Calculated properties

HSE06 with spin–orbit coupling predicts that valence-band holes in TaS₃ in P2₁/m, monoclinic has a Seebeck coefficient at 900 K and a carrier concentration of 1e+18 cm⁻³ of -54 μV K⁻¹, a Seebeck coefficient at 900 K and a carrier concentration of 1e+19 cm⁻³ of 101 μV K⁻¹, a Seebeck coefficient at 900 K and a carrier concentration of 1e+20 cm⁻³ of 315 μV K⁻¹ and a Seebeck coefficient at 900 K and a carrier concentration of 1e+21 cm⁻³ of 134 μV K⁻¹. r2SCAN with spin–orbit coupling predicts that valence-band holes in low-temperature Ru₂Ge₃ (remark: The undoped crystal's own electrons and holes change the coefficient by 10 μV/K or more up to 10¹⁸ per cm³ at 600 K and up to 10¹⁹ at 900 K, and the second set's often at heavier doping and lower temperature too. Those values hang on the gap, and on giving electrons and holes the same relaxation time. In the DFT code and without spin-orbit coupling, HSE06 gives these bands a gap of 0.87 eV) has a Seebeck coefficient at 900 K and a carrier concentration of 1e+18 cm⁻³ of 243 μV K⁻¹, a Seebeck coefficient at 900 K and a carrier concentration of 1e+19 cm⁻³ of 268 μV K⁻¹, a Seebeck coefficient at 900 K and a carrier concentration of 1e+20 cm⁻³ of 143 μV K⁻¹ and a Seebeck coefficient at 900 K and a carrier concentration of 1e+21 cm⁻³ of 67 μV K⁻¹. r2SCAN with spin–orbit coupling predicts that holes in BaGa2As2O7 in R32 has a Seebeck coefficient at 900 K and a carrier concentration of 1e+18 cm⁻³ of 855 μV K⁻¹, a Seebeck coefficient at 900 K and a carrier concentration of 1e+19 cm⁻³ of 656 μV K⁻¹, a Seebeck coefficient at 900 K and a carrier concentration of 1e+20 cm⁻³ of 458 μV K⁻¹ and a Seebeck coefficient at 900 K and a carrier concentration of 1e+21 cm⁻³ of 258 μV K⁻¹. r2SCAN with spin–orbit coupling predicts that valence-band holes in ordered InAs₀.₇₅P₀.₂₅ in Pmm2, orthorhombic (remark: The undoped crystal's own electrons and holes change the coefficient by 10 μV/K or more up to 10¹⁸ per cm³ at 600 K and up to 10¹⁹ at 900 K, and the second set's often at heavier doping and lower temperature too. Those values, of which some even have their sign reversed, hang on the gap, and on giving electrons and holes the same relaxation time. r2SCAN usually makes a gap too narrow. HSE06 gives these bands a gap of 0.59 eV) has a Seebeck coefficient at 900 K and a carrier concentration of 1e+18 cm⁻³ of -90 μV K⁻¹, a Seebeck coefficient at 900 K and a carrier concentration of 1e+19 cm⁻³ of 293 μV K⁻¹, a Seebeck coefficient at 900 K and a carrier concentration of 1e+20 cm⁻³ of 255 μV K⁻¹ and a Seebeck coefficient at 900 K and a carrier concentration of 1e+21 cm⁻³ of 108 μV K⁻¹. r2SCAN with spin–orbit coupling gives electrons in Sr3As4 in Fdd2 (remark: The undoped crystal's own electrons and holes change the coefficient by 10 μV/K or more up to 10¹⁹ per cm³ at 900 K, and the second set's often at heavier doping and lower temperature too. Those values hang on the gap, and on giving electrons and holes the same relaxation time. r2SCAN usually makes a gap too narrow. HSE06 gives these bands a gap of 1.12 eV) a Seebeck coefficient at 900 K and a carrier concentration of 1e+18 cm⁻³ of -410 μV K⁻¹, a Seebeck coefficient at 900 K and a carrier concentration of 1e+19 cm⁻³ of -457 μV K⁻¹, a Seebeck coefficient at 900 K and a carrier concentration of 1e+20 cm⁻³ of -276 μV K⁻¹ and a Seebeck coefficient at 900 K and a carrier concentration of 1e+21 cm⁻³ of -107 μV K⁻¹. r2SCAN with spin–orbit coupling gives electrons in Pd5ZnSe in P4/mmm (remark: The undoped crystal's own electrons and holes change the coefficient by 10 μV/K or more up to 10²¹ per cm³ at 300 K, up to 10²¹ at 600 K and up to 10²¹ at 900 K, and the second set's often at heavier doping and lower temperature too. Those values, of which some even have their sign reversed, hang on the overlap, and on giving electrons and holes the same relaxation time. r2SCAN can close a real gap. HSE06 gives these bands no gap) a Seebeck coefficient at 900 K and a carrier concentration of 1e+18 cm⁻³ of 36 μV K⁻¹, a Seebeck coefficient at 900 K and a carrier concentration of 1e+19 cm⁻³ of 36 μV K⁻¹, a Seebeck coefficient at 900 K and a carrier concentration of 1e+20 cm⁻³ of 36 μV K⁻¹ and a Seebeck coefficient at 900 K and a carrier concentration of 1e+21 cm⁻³ of 35 μV K⁻¹. r2SCAN with spin–orbit coupling predicts that electrons in the conduction band of Bi₃O₄F in R3̄m, rhombohedral has a Seebeck coefficient at 900 K and a carrier concentration of 1e+18 cm⁻³ of -773 μV K⁻¹, a Seebeck coefficient at 900 K and a carrier concentration of 1e+19 cm⁻³ of -574 μV K⁻¹, a Seebeck coefficient at 900 K and a carrier concentration of 1e+20 cm⁻³ of -376 μV K⁻¹ and a Seebeck coefficient at 900 K and a carrier concentration of 1e+21 cm⁻³ of -180 μV K⁻¹. r2SCAN with spin–orbit coupling gives valence-band holes in NaLi₂BP₂O₈ in P1̄, triclinic a Seebeck coefficient at 900 K and a carrier concentration of 1e+18 cm⁻³ of 817 μV K⁻¹, a Seebeck coefficient at 900 K and a carrier concentration of 1e+19 cm⁻³ of 618 μV K⁻¹, a Seebeck coefficient at 900 K and a carrier concentration of 1e+20 cm⁻³ of 420 μV K⁻¹ and a Seebeck coefficient at 900 K and a carrier concentration of 1e+21 cm⁻³ of 226 μV K⁻¹. r2SCAN with spin–orbit coupling predicts that electrons in the conduction band of Cs₃CdCl₅ in I4/mcm, tetragonal has a Seebeck coefficient at 900 K and a carrier concentration of 1e+18 cm⁻³ of -566 μV K⁻¹, a Seebeck coefficient at 900 K and a carrier concentration of 1e+19 cm⁻³ of -368 μV K⁻¹, a Seebeck coefficient at 900 K and a carrier concentration of 1e+20 cm⁻³ of -181 μV K⁻¹ and a Seebeck coefficient at 900 K and a carrier concentration of 1e+21 cm⁻³ of -27 μV K⁻¹. HSE06 with spin–orbit coupling gives electrons in the conduction band of Y₄C₇ in P2₁/c, monoclinic a Seebeck coefficient at 900 K and a carrier concentration of 1e+18 cm⁻³ of -83 μV K⁻¹, a Seebeck coefficient at 900 K and a carrier concentration of 1e+19 cm⁻³ of -209 μV K⁻¹ and a Seebeck coefficient at 900 K and a carrier concentration of 1e+20 cm⁻³ of -154 μV K⁻¹. HSE06 with spin–orbit coupling gives electrons in KAl(BH4)4 in Fddd a Seebeck coefficient at 900 K and a carrier concentration of 1e+18 cm⁻³ of -756 μV K⁻¹, a Seebeck coefficient at 900 K and a carrier concentration of 1e+19 cm⁻³ of -557 μV K⁻¹, a Seebeck coefficient at 900 K and a carrier concentration of 1e+20 cm⁻³ of -360 μV K⁻¹ and a Seebeck coefficient at 900 K and a carrier concentration of 1e+21 cm⁻³ of -167 μV K⁻¹. HSE06 with spin–orbit coupling predicts that electrons in the conduction band of Li₂CaSiO₄ in I4̄2m, tetragonal has a Seebeck coefficient at 900 K and a carrier concentration of 1e+18 cm⁻³ of -549 μV K⁻¹, a Seebeck coefficient at 900 K and a carrier concentration of 1e+19 cm⁻³ of -352 μV K⁻¹ and a Seebeck coefficient at 900 K and a carrier concentration of 1e+20 cm⁻³ of -169 μV K⁻¹. r2SCAN with spin–orbit coupling gives holes in Ge2SeS in Pmc21 (remark: The undoped crystal's own electrons and holes change the coefficient by 10 μV/K or more up to 10¹⁸ per cm³ at 900 K, and the second set's often at heavier doping and lower temperature too. Those values hang on the gap, and on giving electrons and holes the same relaxation time. r2SCAN usually makes a gap too narrow. HSE06 gives these bands a gap of 1.51 eV) a Seebeck coefficient at 900 K and a carrier concentration of 1e+18 cm⁻³ of 692 μV K⁻¹, a Seebeck coefficient at 900 K and a carrier concentration of 1e+19 cm⁻³ of 533 μV K⁻¹, a Seebeck coefficient at 900 K and a carrier concentration of 1e+20 cm⁻³ of 337 μV K⁻¹ and a Seebeck coefficient at 900 K and a carrier concentration of 1e+21 cm⁻³ of 153 μV K⁻¹. r2SCAN with spin–orbit coupling predicts that holes in Na5P3O10 in C2/c (remark: The holes are so heavy that they may hop rather than move in bands, which the calculation assumes) has a Seebeck coefficient at 900 K and a carrier concentration of 1e+18 cm⁻³ of 850 μV K⁻¹, a Seebeck coefficient at 900 K and a carrier concentration of 1e+19 cm⁻³ of 651 μV K⁻¹, a Seebeck coefficient at 900 K and a carrier concentration of 1e+20 cm⁻³ of 453 μV K⁻¹ and a Seebeck coefficient at 900 K and a carrier concentration of 1e+21 cm⁻³ of 251 μV K⁻¹. r2SCAN with spin–orbit coupling predicts that electrons in CaBe2As2 in P-3m1 (remark: The undoped crystal's own electrons and holes change the coefficient by 10 μV/K or more up to 10¹⁸ per cm³ at 900 K, and the second set's often at heavier doping and lower temperature too. Those values hang on the gap, and on giving electrons and holes the same relaxation time. r2SCAN usually makes a gap too narrow. HSE06 gives these bands a gap of 1.14 eV) has a Seebeck coefficient at 900 K and a carrier concentration of 1e+18 cm⁻³ of -498 μV K⁻¹, a Seebeck coefficient at 900 K and a carrier concentration of 1e+19 cm⁻³ of -516 μV K⁻¹, a Seebeck coefficient at 900 K and a carrier concentration of 1e+20 cm⁻³ of -322 μV K⁻¹ and a Seebeck coefficient at 900 K and a carrier concentration of 1e+21 cm⁻³ of -131 μV K⁻¹. HSE06 with spin–orbit coupling predicts that valence-band holes in SrBi₂O₄ in R3̄m, rhombohedral has a Seebeck coefficient at 900 K and a carrier concentration of 1e+18 cm⁻³ of 740 μV K⁻¹, a Seebeck coefficient at 900 K and a carrier concentration of 1e+19 cm⁻³ of 542 μV K⁻¹, a Seebeck coefficient at 900 K and a carrier concentration of 1e+20 cm⁻³ of 344 μV K⁻¹ and a Seebeck coefficient at 900 K and a carrier concentration of 1e+21 cm⁻³ of 157 μV K⁻¹.